Task: estimate the Boltzmann equation in r2SCAN+rVV10 result for Tl$_{2}$SrSe$_{2}$ (R$\bar{3}$m) (temperature: 300).
Answer: average lattice thermal conductivity at 300 K (r2SCAN+rVV10) 1.26 W/(m K), r2SCAN BTE phonon thermal conductivity κ$_{ph}$ in the direction of poorest heat conduction at 300 K 0.98 W/(m K), max/min LTC anisotropy at 300 K (DFT-r2SCAN + BTE) 1.41, average phonon linewidth-to-frequency ratio at 300 K from the Boltzmann transport equation with r2SCAN 3.60 % and proportion of κ$_{L}$ due to wave-like phonon tunnelling at 300 K (Boltzmann equation, r2SCAN) 10.00 %

Task: estimate the PET-OMat-S (machine-learned potential) result for CaCu$_{2}$Al (P6$_{3}$/mmc).
Answer: lowest ω$_{opt}$(Γ) (< 0 if imaginary) 54.20 cm⁻¹